crystal  symmetry  functional  result
Sn2GePb5  P3m1  r2SCAN+rVV10  volume of the conventional unit cell (16 atoms) 591.2 Å³; volume per atom 36.95 Å³
vacancy-ordered double perovskite Rb2TiCl6  Fm-3m, #225  r²SCAN  volume of the conventional unit cell 1002 Å³; number of atoms in the cell 36